[hybrid DFT (HSE06)] FrAcPo2 in R-3m: theoretical minimum vertical gap between the valence and conduction bands = 2.32 eV, theoretical band gap in the presence of spin-orbit coupling = 1.40 eV
[r2SCANh] kieserite-type FeSO4·H2O: theoretical minimum vertical gap between the valence and conduction bands = 3.11 eV
[hybrid DFT (HSE06)] C16H11N5S2 in P-1, triclinic: theoretical minimum vertical gap between the valence and conduction bands = 2.73 eV, theoretical band gap in the presence of spin-orbit coupling = 2.72 eV
[hybrid DFT (HSE06)] LiGaSnO4 in Imma, orthorhombic: theoretical minimum vertical gap between the valence and conduction bands = 4.52 eV, theoretical band gap in the presence of spin-orbit coupling = 4.52 eV, theoretical direct band gap with SOC = 4.52 eV
[hybrid DFT (HSE06)] C26H26F6N8O6Si in P-1, triclinic: theoretical minimum vertical gap between the valence and conduction bands = 3.02 eV, theoretical band gap in the presence of spin-orbit coupling = 2.90 eV
[hybrid DFT (HSE06)] GeTcO4 in Cmmm, orthorhombic: theoretical minimum vertical gap between the valence and conduction bands = 2.73 eV, mass per unit volume = 6.40 g/cc, decomposition energy ΔE_d (compound minus competing phases) = 25 meV per atom
[hybrid DFT (HSE06)] CdAlIO6 in P-31c, trigonal: theoretical minimum vertical gap between the valence and conduction bands = 4.04 eV, theoretical band gap in the presence of spin-orbit coupling = 3.91 eV, theoretical direct band gap with SOC = 4.04 eV
[hybrid DFT (HSE06)] SrV6O11 in P2_1/m, monoclinic: theoretical minimum vertical gap between the valence and conduction bands = 1.43 eV
[hybrid DFT (HSE06)] Li2Ce2O2TeSe in P4mm, tetragonal: theoretical minimum vertical gap between the valence and conduction bands = 2.69 eV
[HSEsol] TlCuFe2Se4 in P3_1, trigonal: theoretical minimum vertical gap between the valence and conduction bands = 1.45 eV, theoretical band gap in the presence of spin-orbit coupling = 1.41 eV, mass per unit volume = 6.04 g/cc, decomposition energy ΔE_d (compound minus competing phases) = 61 meV per atom
[hybrid DFT (HSE06)] orthorhombic PrGaO3 (remark: 4f levels left out): theoretical minimum vertical gap between the valence and conduction bands = 5.67 eV
[hybrid DFT (HSE06)] K3SrPu2O9 in Cm, monoclinic: theoretical minimum vertical gap between the valence and conduction bands = 2.59 eV
[hybrid DFT (HSE06)] Na3InSb2 in P2_1/c, monoclinic: theoretical minimum vertical gap between the valence and conduction bands = 0.96 eV, theoretical band gap in the presence of spin-orbit coupling = 0.71 eV, theoretical direct band gap with SOC = 0.78 eV
[hybrid DFT (HSE06)] Rb2PuBr6 in P4/mnc: theoretical minimum vertical gap between the valence and conduction bands = 2.19 eV
[hybrid DFT (HSE06)] Ca3BrCl5 in Cmmm: theoretical minimum vertical gap between the valence and conduction bands = 6.45 eV, theoretical band gap in the presence of spin-orbit coupling = 6.42 eV
[hybrid DFT (HSE06)] HgGaTeCl in P3m1, trigonal: theoretical minimum vertical gap between the valence and conduction bands = 2.45 eV, theoretical band gap in the presence of spin-orbit coupling = 2.17 eV, theoretical direct band gap with SOC = 2.40 eV
[r2SCAN+rVV10] KNaZnTe2 in C2/c, monoclinic: theoretical minimum vertical gap between the valence and conduction bands = 2.32 eV, theoretical band gap in the presence of spin-orbit coupling = 2.16 eV
[hybrid DFT (HSE06)] ordered Rb0.5K0.5ClF in I4mm, tetragonal: theoretical minimum vertical gap between the valence and conduction bands = 4.56 eV, theoretical band gap in the presence of spin-orbit coupling = 4.48 eV
[hybrid DFT (HSE06)] Co2MnSe4 in Fd-3m, cubic: theoretical minimum vertical gap between the valence and conduction bands = 1.95 eV
[hybrid DFT (HSE06)] C8H12N2O3 in P-1, triclinic: theoretical minimum vertical gap between the valence and conduction bands = 4.23 eV, theoretical band gap in the presence of spin-orbit coupling = 4.11 eV
[hybrid DFT (HSE06)] Mg3MoO6 in R-3, rhombohedral: theoretical minimum vertical gap between the valence and conduction bands = 3.94 eV, theoretical band gap in the presence of spin-orbit coupling = 3.81 eV
[hybrid DFT (HSE06)] Sr2BiAmO6 in P21/c: theoretical minimum vertical gap between the valence and conduction bands = 1.52 eV
[hybrid DFT (HSE06)] NiC8H12S4 in P-1, triclinic: theoretical minimum vertical gap between the valence and conduction bands = 0.64 eV, theoretical band gap in the presence of spin-orbit coupling = 0.64 eV
[hybrid DFT (HSE06)] Na4NpO4 in C2/m: theoretical minimum vertical gap between the valence and conduction bands = 1.99 eV